Simulation summary

CsLaNi4As4 [C2/m] was studied in PBEsol, where its unit cell volume equals 378.8 Å³ and its number of formula units Z equals 2.
GeBiTe3 [R-3] was studied in HSE06+D3(BJ), where its unit cell volume (hexagonal axes) equals 936.4 Å³ and its number of atoms in the cell equals 30.
TaMoSe [P4/nmm] was studied in rev-vdW-DF2, where its unit-cell volume equals 109.9 Å³ and its number of formula units Z equals 2.
Within PBEsol, Mg₂IrB₂ [P4/mbm] is found to have a unit cell volume of 117.1 Å³, a number of atoms in the cell of 10 and a volume per atom of 11.71 Å³.
Mg₅(OH)₁₀·18H₂O [P1] was studied in r²SCAN+rVV10, where its unit-cell volume equals 532.5 Å³ and its number of formula units Z equals 1.
Within r2SCAN, K₂CuVSe₂S₂ [C2/c] is found to have a volume of the conventional unit cell (32 atoms) of 842.6 Å³ and a volume per atom of 26.33 Å³.
Within TM, post-perovskite MgSiO₃ is found to have a cell volume (Z = 4) of 163.0 Å³.
Within rev-vdW-DF2, Al3B5N8 [Pmm2] is found to have a unit cell volume (Z = 1) of 172.4 Å³.
Cd₄SSe₂Te [I4̄] was studied in PET-OMat-S (machine-learned potential), where its unit cell volume equals 486.7 Å³ and its number of formula units Z equals 2.
Within r2SCAN, Zr4TaRu5 [P4/mmm] is found to have a conventional cell volume (10 atoms) of 169.7 Å³.
HfSn₂S₂Te₃Se [P1] was studied in HSE06+D3(BJ) (remark: doubtful: it relaxed to a cell whose proportions differ from the given one's by over 8%), where its cell volume V (9 atoms) equals 241.0 Å³.
Within SevenNet-0 (machine-learned potential), Ga₂Ni₂Sn [P4/mbm] is found to have a cell volume of 150.0 Å³ and a number of formula units Z of 2.
Within WC, BaPdAgGa [R3m] is found to have a volume of the conventional unit cell (hexagonal axes, Z = 3) of 293.5 Å³.
Within PET-MAD-S 1.6 (machine-learned potential), BaLi4La [F-43m] is found to have a cell volume V of 722.1 Å³, a number of formula units Z of 4 and a volume per atom of 30.09 Å³.
Within PET-OMAD-S (machine-learned potential), AgGaTe2 [I-42d] is found to have a unit-cell volume of 480.1 Å³ and a number of formula units Z of 4.
HfZr₃Pb₂C₂ [P3m1] was studied in r2SCAN, where its cell volume equals 148.0 Å³, its number of formula units Z equals 1 and its volume per atom equals 18.50 Å³.
FeCoB [Fmmm] was studied in r2SCAN, where its conventional cell volume (24 atoms) equals 211.9 Å³.
Mg₁₅CdTe₈S₈ [C2] was studied in HSEsol, where its conventional cell volume equals 1743 Å³ and its number of formula units Z equals 2.
corundum-type Ga₂O₃ was studied in MACE-MPA-0 (machine-learned potential), where its unit-cell volume (hexagonal axes) equals 298.8 Å³, its number of atoms in the cell equals 30 and its volume per atom equals 9.960 Å³.
Within r2SCAN, Ca₄RhAl₃ [Pmm2] is found to have a cell volume V (Z = 1) of 214.1 Å³.
LuPtGe3 [I4mm] was studied in PET-OMat-S (machine-learned potential), where its unit cell volume equals 195.5 Å³ and its number of formula units Z equals 2.
CaZrO₃ [R3̄] was studied in r2SCAN, where its volume of the conventional unit cell (hexagonal axes) equals 409.8 Å³ and its number of atoms in the cell equals 30.
Within r²SCAN+rVV10, CsVS2 [Immm] is found to have a volume of the conventional unit cell of 474.9 Å³ and a number of atoms in the cell of 16.
MgCu2Zn6 [C2/m] was studied in r2SCAN, where its volume of the unit cell (18 atoms) equals 250.5 Å³.
Within r2SCAN, LiMgAlF₆ [P312] is found to have a unit cell volume of 93.51 Å³, a number of atoms in the cell of 9 and a volume per atom of 10.39 Å³.
Within vdW-DF3-opt1, Sc₃RuIr₂Al₃ [P6̄2m] is found to have a unit cell volume of 148.0 Å³ and a number of atoms in the cell of 9.
Within r²SCAN+rVV10, AgCuMgSiTe3Se [P1] is found to have a unit cell volume of 219.2 Å³ and a number of atoms in the cell of 8.
Within PBEsol, Ti₂Si [Immm] is found to have a unit cell volume of 89.72 Å³ and a number of formula units Z of 2.
Tl₂Ni₂(SO₄)₃ [P2₁3] was studied in r²SCAN+U, where its volume of the conventional unit cell equals 985.0 Å³ and its number of atoms in the cell equals 76.
Within r²SCAN+U, Tl₂HgNpI₆ [R3] is found to have a unit cell volume (hexagonal axes) of 1502 Å³ and a number of formula units Z of 3.
ScCuF₄ [R3̄m] was studied in SevenNet-0 (machine-learned potential), where its unit-cell volume (hexagonal axes) equals 225.8 Å³ and its number of atoms in the cell equals 18.
Within PET-OMAD-S (machine-learned potential), PtCu₄ [I4/m] is found to have a cell volume of 121.6 Å³ and a number of atoms in the cell of 10.